We ran r²SCAN on YScPt2Ga4 (Amm2) and found that its interband ε2 at 3 eV is 12 and its interband ε2 at 5 eV is 9.7.
We ran r²SCAN on BaPdZn2Ga (P4/mmm) and found that its interband ε2 at 3 eV is 11 and its interband ε2 at 5 eV is 5.0.
When Ca2Au3Ga4Bi (P-4m2) is calculated with r²SCAN, the interband ε2 at 3 eV is 14 and the interband ε2 at 5 eV is 5.2.
We ran r²SCAN on Pd9PtAl2 (P4/mmm) and found that its interband ε2 at 3 eV is 11 and its interband ε2 at 5 eV is 5.3.
We ran r²SCAN on YNi2Cu4 (I4/mmm) and found that its interband ε2 at 3 eV is 13 and its interband ε2 at 5 eV is 6.4.
We ran r²SCAN on La3Ni2Sn3 (Cmcm) and found that its interband ε2 at 3 eV is 12 and its interband ε2 at 5 eV is 8.0.
When Sr4Ni3Bi8 (P-4m2) is calculated with r2SCAN+rVV10, the interband ε2 at 0.5 eV is 56, the interband ε2 at 0.75 eV is 27, the interband ε2 at 1 eV is 15, the interband ε2 at 1.25 eV is 12, the interband ε2 at 1.5 eV is 9.3 and the interband ε2 at 2 eV is 6.3.
When Nb2WMo8 (C2/m) is calculated with r²SCAN, the interband ε2 at 0.5 eV is 48, the interband ε2 at 0.75 eV is 27, the interband ε2 at 1 eV is 30, the interband ε2 at 1.25 eV is 32, the interband ε2 at 1.5 eV is 32 and the interband ε2 at 2 eV is 29.
We ran r²SCAN on Ca2Rh5Si4 (Fmmm) and found that its interband ε2 at 3 eV is 8.3 and its interband ε2 at 5 eV is 6.2.
We ran r²SCAN on Ca2Cu4Ga3 (Cmce) and found that its interband ε2 at 3 eV is 6.2 and its interband ε2 at 5 eV is 6.3.
When BaNi2Cu (R-3m) is calculated with r²SCAN, the interband ε2 at 3 eV is 11 and the interband ε2 at 5 eV is 3.3.
When PbTe3 (Im-3m) is calculated with r2SCAN+rVV10, the interband ε2 at 0.5 eV is 13, the interband ε2 at 0.75 eV is 4.7, the interband ε2 at 1 eV is 2.2, the interband ε2 at 1.25 eV is 1.1, the interband ε2 at 1.5 eV is 12 and the interband ε2 at 2 eV is 41.